Simulation summary

r²SCAN+rVV10 and r²SCAN predicts that AgZnGaTe3 in Cm has a mean electronic permittivity of 9.46.
hybrid DFT (HSE06) gives TlC<sub>3</sub>H<sub>2</sub>S in P-1, #2 an electronic permittivity of 5.26, a refractive index of 2.29, a birefringence of 0.271, a reflectance below the gap of 0.154 and an electronic polarisability of 14.6 Å³ per formula unit.
DFT (r2SCAN) predicts that ScHfIr4Si2 in Amm2 has a mean Bader charge (Sc) of 1.66 e, a mean Bader charge (Hf) of 1.85 e, a mean Bader charge (Ir) of -1.33 e and a mean Bader charge (Si) of 0.91 e.
r²SCAN+U+rVV10 gives CeFe2Br8 in No. 12 an energy above hull of 106 meV/atom and a density of 4.22 g/cm³.
DFT (r2SCAN) gives the 189Os Mössbauer spectrum of Rb<sub>2</sub>YOsO<sub>6</sub> in Fm-3m, #225 an isomer shift against a source of ¹⁸⁹Ir (Os) of -1.72 mm/s.
DFT (LDA) predicts that HfPtMn in I4mm, #107 (remark: doubtful: it includes the strain energy of another functional's geometry) has an energy of formation of -0.39 eV per atom.
HSE06+SOC gives p-type carriers in ordered Sn<sub>0.5</sub>Si<sub>0.5</sub>F<sub>3</sub> in Fm-3m, #225 a highest power factor over relaxation time (300 K) of 30 ×10¹⁰ W/(m K² s), a highest power factor over relaxation time (600 K) of 43 ×10¹⁰ W/(m K² s) and a highest power factor over relaxation time (900 K) of 49 ×10¹⁰ W/(m K² s).
DFT (r2SCAN) predicts that Ba<sub>2</sub>InO<sub>3</sub>Br in P4/nmm, #129 (at T = 300 K) has a median free path (heat carriers) of 12 nm, a median speed (heat carriers) of 2.0 km/s and a median lifetime (heat carriers) of 5.9 ps.
r²SCAN0 gives Cu2Ga2Se2TeS in P1 a calculated band gap of 2.33 eV.
PET-OMat-S (machine-learned potential) gives ZnHg2SSe2 in Cmc21 a lowest optical phonon at the zone centre (negative if imaginary) of 23.71 cm⁻¹, a mean lattice thermal conductivity at 300 K of 0.732 W/(m K) and a mean lattice thermal conductivity at 300 K with a single isotope of each element of 0.734 W/(m K).
DFT-PBEsol gives cubic perovskite caesium magnesium chloride in Pm-3m, #221 (under 4 GPa pressure) a volume of 23.2 Å³ per atom.
DFT (r2SCAN) predicts that the 193Ir Mössbauer spectrum of MgRhIrIn in F-43m, #216 has an isomer shift against Ir metal (Ir) of -1.03 mm/s and a quadrupole splitting (Ir) of 0.00 mm/s.
DFT (r2SCAN) gives TiV5Mn4 in P4/mmm an interband ε2 (3 eV) of 25 and an interband ε2 (5 eV) of 8.7.
HSE12s gives NbIrGa5 in P4/mmm (at 15 GPa) a calculated band gap of 0.00 eV.
DFT (r2SCAN) predicts that Cu<sub>3</sub>Ag in C2/m, #12 has an interband ε2 (3 eV) of 6.0 and an interband ε2 (5 eV) of 5.2.
DFT (r2SCAN) gives Ag2CdGeS4 in Pna21 an electron Frohlich coupling of 0.459, an electron polaron binding of 14 meV, an electron polaron mass of 0.19 m_e, a hole Frohlich coupling of 1.19, a hole polaron binding of 37 meV and a hole polaron mass of 1.5 m_e.